DFT results

GGA-PBEsol run on Ba2In5Al3 (space group P-4m2), -1.5% biaxial strain in the (001) plane finished: strain energy per atom = 3.389 meV/atom, mean in-plane stress σ∥ (positive = tensile) = -1.347 GPa
optB86b-vdW run on Dy15Mg2I16Cl31 (space group P1) finished: volume = 34 Å³/atom
r²SCAN+rVV10 shifted to the HSE06 gap run on Tl3PrS3 (space group P21/m) finished: static refractive index n(0) = 2.73, electronic part of the relative permittivity (εel) = 7.44, refractive index n (λ = 589 nm) = 3.11, zero-frequency electronic birefringence Δn(0) = 0.074, birefringence at 589 nm = 0.177, threshold energy for direct absorption of 1 per micrometer = 2.26 eV
r²SCAN run on Ba3Ga8Sn3 (space group C2/m) finished: N(EF) with SOC = 0.33 per eV per atom
r²SCAN+rVV10 run on ZnSO4·4H2O (space group P2_1/c) finished: mh* (4° from c*) = 10 m_0, mh at 4° to [100] = 21 m_0, hole effective mass along the b axis = 24 m_0
r²SCAN run on Pt2VGa (space group P4/mmm) finished: absorptive part ε2 of the interband dielectric function averaged from 800 to 2500 nm = 38
GGA-PBEsol run on Ni4AuIn3 (space group P4/mmm) finished: lowest zone-center optical phonon frequency (negative if imaginary) = 42.09 cm^-1
r²SCAN run on a-Ti0.32Zr0.26W0.24B0.18 (remark: a learned potential made the glass) finished: electrical resistivity at 300 K from the Kubo-Greenwood formula = 180 μΩ cm
HSE run on PtPd2Li (space group P4/mmm) finished: volume = 14 Å³/atom
r²SCAN run on VCr2Ni9 (space group P4/mmm) finished: mean Bader atomic volume of vanadium = 9.0 Å^3, mean Bader atomic volume of chromium = 9.8 Å^3, mean Bader atomic volume of nickel = 11.5 Å^3
r²SCAN run on V3PtN (space group Pmmm) finished: n(V 3d) per atom summed over filled states = 3.8, centre of gravity of the occupied V 3d states with respect to the Fermi energy = -2.15 eV, n(Pt 5d) per atom summed over filled states = 8.8, centre of gravity of the occupied Pt 5d states with respect to the Fermi energy = -4.18 eV, n(N 2p) per atom summed over filled states = 4.1, centre of gravity of the occupied N 2p states with respect to the Fermi energy = -6.16 eV
r²SCAN+rVV10 run on gadolinium(III) telluride (Gd2Te3) (space group Pnma) finished: average Bader charge of Gd = 1.72 e, average Bader charge of Te = -1.15 e
r²SCAN+U run on ZnFeSiO4·H2O (space group Cc) finished: shortest H–O distance = 0.99 angstrom, shortest Si–O distance = 1.62 angstrom, shortest Zn–O distance = 1.94 angstrom, shortest Fe–O distance = 2.03 angstrom
r²SCAN+U run on K2UW3O12 (space group R-3m) finished: saturation magnetic polarisation Js = 0.080 T, P(EF) = 100 %
DFT-LDA run on Zr4MoGe3(411) (space group I4/mcm) finished: surface energy = 2.1 J/m²
GGA-PBEsol run on In3AlP3As (space group Cm) finished: E_f = -0.3 eV per atom
r²SCAN run on lithium titanyl phosphate (LiTiO(PO4)) (space group Pnma) finished: absolute value of the nuclear quadrupole coupling constant of titanium = 26.9 MHz, highest ν_NQR(Ti) = 5.76 MHz, phosphorus electric field gradient (Vzz) = 0.50 ×10²¹ V/m², EFG asymmetry parameter η at the P site = 0.57
GGA-PBEsol run on CdInAlSe3Te (space group P1), +2.4% uniaxial strain along [100] (remark: doubtful) finished: relative permittivity εr (electronic contribution, averaged over directions) = 7.876, long-wavelength index of refraction (isotropic average) = 2.806
r²SCAN+rVV10 and r²SCAN run on Mg2Cd2TeSe3 (space group C2) (remark: signs depend on the cell's orientation) finished: e34 = -0.18 C/m², e36 = -0.12 C/m²
HSE06+D3 run on W3Se3S2Te (space group Cm), +2.25% shear strain between [100] and [010] finished: theoretical Eg (direct) = 1.836 eV, median of the energy distribution of optical transitions = 5.117 eV, strain energy per atom = 2.780 meV/atom, shear stress component = 1.950 GPa
G0W0@r²SCAN run on FeSi-type RuSi (space group P213) finished: theoretical difference between the direct and fundamental G0W0 band gaps without excitonic effects = 0.12 eV
r²SCAN+rVV10 and r²SCAN run on C2H8B2F6LiNO (space group Cmcm) finished: frequency ω of the strongest infrared-active mode = 913 cm^-1, integrated molar absorption coefficient of the strongest IR band = 904 km/mol, total infrared absorption intensity = 6333 km/mol, largest ωLO among the polar modes = 3725 cm^-1
r²SCAN with HSE06 band edges run on Al4SiC4 (space group P63mc), B on Si's site (remark: further charges may be stable) finished: FWHM at 300 K of the luminescence from electron capture by a centre of charge 0 = 0.52 eV
r²SCAN with HSE06 band edges run on Al2MoO6 (space group P4_2/mnm), F(O) defect, site 4f at 0.3 0.3 0 (remark: further charges may be stable; Its formation energy is below zero at every Fermi level, so either the crystal takes up this defect in bulk, or a competing phase that would limit it isn't listed) finished: (+/0) CTL above the VBM = 1.65 eV, (+/0) CTL below the CBM = 0.56 eV